First-principles data

With DFT-PBEsol, we obtain for the strontium gallium tin hydride SrGaSnH (P3m1) a volume of the conventional unit cell of 85.13 Å³ and a number of formula units Z of 1.

With DFT-r2SCAN, we obtain for Cu3ScS3 (R-3) a cell volume V (hexagonal axes) of 681.2 Å³ and a number of atoms in the cell of 42.

Calculations on Ag2Pt2Ga (Immm) with PET-MAD-S 1.6 (machine-learned potential) yield a volume of the conventional unit cell of 176.1 Å³ and a number of atoms in the cell of 10.

With MACE-MPA-0 (machine-learned potential), we obtain for Ga5P2As2Sb (I-4m2) a conventional cell volume of 471.2 Å³ and a number of formula units Z of 2.

With DFT-PBEsol, we obtain for Pb$_{7}$Si$_{2}$C$_{3}$ (Cm) a cell volume of 605.6 Å³, a number of formula units Z of 2 and a volume per atom of 25.23 Å³.

Calculations on costibite cobalt antimony sulfide with DFT-r2SCAN yield a cell volume V (6 atoms) of 102.1 Å³.

Calculations on the strontium copper oxide SrCu$_{2}$O$_{3}$ (Cmmm) with rev-vdW-DF2 yield a cell volume (12 atoms) of 159.7 Å³ and a volume per atom of 13.31 Å³.

With DFT-r2SCAN, we obtain for the lanthanum nickel phosphide LaNi$_{4}$P$_{12}$ (Im$\bar{3}$) a unit-cell volume (Z = 2) of 496.1 Å³.

Calculations on Sc2HfN2 (Immm) with DFT-r2SCAN yield a volume of the conventional unit cell (10 atoms) of 139.4 Å³ and a volume per atom of 13.94 Å³.

With r²SCAN+rVV10, we obtain for the lithium gold iodide LiAuI$_{2}$ (C2/m) a unit cell volume (Z = 2) of 244.6 Å³.

Calculations on AgGaSn (R3m) with DFT-PBE yield a unit cell volume (hexagonal axes, Z = 3) of 197.5 Å³.

Calculations on ordered Sn$_{0.5}$Ge$_{0.5}$O$_{2}$ (P2$_{1}$/c) with DFT-PBE yield a unit cell volume of 133.4 Å³ and a number of atoms in the cell of 12.

Calculations on the magnesium chromium boride MgCrB$_{4}$ (Pbam) with DFT-r2SCAN yield a unit-cell volume (24 atoms) of 216.5 Å³.

With DFT-r2SCAN, we obtain for MgHg3O4 (P3m1) a unit-cell volume (8 atoms) of 126.9 Å³.

Calculations on InAl$_{5}$As$_{5}$P (Cm) with DFT-PBEsol yield a unit cell volume of 558.1 Å³, a number of formula units Z of 2 and a volume per atom of 23.25 Å³.

Calculations on the nickel thallium telluride NiTlTe (C2/m) with DFT-PBEsol yield a volume of the conventional unit cell (Z = 4) of 282.9 Å³.